- Rh10As4P (R-3m): r2SCAN (remark: metallic, and in good metals electrons carry most of the heat) ratio of bulk to shear moduli (K/G) 2.70, compressional wave velocity 5.69 km s⁻¹, transverse sound velocity 2.83 km s⁻¹, mean acoustic wave velocity 3.18 km s⁻¹, Debye temperature 383 K, minimum lattice thermal conductivity κ_min 1.0 W/(m K)
- ordered Mg0.8Zn0.2Se (Cmc21), temperature: 300: derived from AMSET without the carriers' screening of phonons (r2SCAN's bands fitted to HSE06's, with spin-orbit coupling), and from the phonons' Boltzmann equation (r2SCAN) p-type zT_max at 900 K with κ_lat extrapolated from 300 K 0.112
- SnAu3Sb2 (I4/mmm): r2SCAN elastic tensor component C11 119 GPa, elastic tensor component C12 106 GPa, elastic tensor component C13 38.9 GPa, elastic tensor component C33 128 GPa, elastic tensor component C44 9.1 GPa, elastic tensor component C66 63.0 GPa
- Ti2Ni2AlBi (I-42d), C on Bi's site: r2SCAN with HSE06 band edges (remark: further charges may be stable) ε(-1/0) − E_v 0.23 eV, E_c − ε(-1/0) 0.44 eV
- MgSeO4 (Cmcm): r2SCAN mean net atomic charge of Mg from Bader analysis 1.79 e, mean net atomic charge of Se from Bader analysis 3.04 e, mean net atomic charge of O from Bader analysis -1.21 e
- Bi2Te7Cl8 (P-1): r2SCAN+rVV10 shifted to the HSE06 gap long-wavelength index of refraction 2.91, optical permittivity ε_opt 8.44, index of refraction at 589 nm 3.66, Δn(λ → ∞) 0.665, refractive-index anisotropy at 589 nm 1.582, lowest photon energy with direct absorption coefficient α_dir ≥ 1 μm⁻¹ 1.08 eV
- Sn4Cu2La3 (C2/m): r2SCAN reflectance at 450 nm 44 %, reflectance at 550 nm 44 %, reflectance at 633 nm 48 %, reflectance at 650 nm 49 %
- Zn2Pd9Cr (P4/mmm): r2SCAN ρ × λ (worst axis) 14.3 ×10⁻¹⁶ Ω m²
- YAg2InO4 (P-3m1): r2SCAN 1D u_rms(Ag) at 298 K 0.131 angstrom, 1D u_rms(Y) at 298 K 0.088 angstrom, 1D u_rms(In) at 298 K 0.078 angstrom, 1D u_rms(O) at 298 K 0.087 angstrom
- MnAsSe4 (C2/m), calculated at 300 K: r2SCAN+rVV10 frequency below which phonons contribute 50% of κ_L 55 cm⁻¹, frequency below which phonons contribute 90% of κ_L 115 cm⁻¹
- AgAuAl2Te4 (I-4): r2SCAN+rVV10 linear pressure coefficient of E_g 81.3 meV/GPa, calculated derivative of the band gap with respect to ln V -4.42 eV, calculated direct band gap deformation potential ∂E_g,dir/∂ln V -4.42 eV, hydrostatic bulk modulus 54.4 GPa
- Sc2Te3 (Fddd), Zn on Sc's site, site 16g at 0.12 0.12 0.04: r2SCAN+rVV10 with HSE06 band edges ε(-1/0) − E_v 0.01 eV, E_c − ε(-1/0) 0.59 eV
- SrAg2GeSe4 (I222), holes: r2SCAN + spin-orbit coupling (remark: The undoped crystal's own electrons and holes change the coefficient by 10 μV/K or more up to 10¹⁹ per cm³ at 600 K and up to 10¹⁹ at 900 K, and the second set's often at heavier doping and lower temperature too. Those values hang on the gap, and on giving electrons and holes the same relaxation time. r2SCAN usually makes a gap too narrow. HSE06 gives these bands a gap of 0.73 eV) thermopower S with 1e+18 carriers/cm³ at 300 K 367 uV/K, thermopower S with 1e+19 carriers/cm³ at 300 K 183 uV/K, thermopower S with 1e+20 carriers/cm³ at 300 K 56 uV/K
- Bi4Au3Y3 (I-43d), H_i center, at the defect's most favorable μ limit: r2SCAN+rVV10 with HSE06 band edges formation energy (charge +1, Fermi level at VBM) 1.13 eV, formation energy (charge 0, Fermi level at VBM) 1.78 eV, formation energy (charge -1, Fermi level at VBM) 2.44 eV
- Cs4In2S5 (P-1): r2SCAN and r2SCAN+rVV10 static relative permittivity 9.2
- Sn3Co2Ti3 (P-62m): r2SCAN PDOS(E_F) of titanium 3d orbitals per eV per atom of Ti 0.97, PDOS(E_F) of cobalt 3d orbitals per eV per atom of Co 0.65, PDOS(E_F) of tin 5s orbitals per eV per atom of Sn 0.032, PDOS(E_F) of tin 5p orbitals per eV per atom of Sn 0.21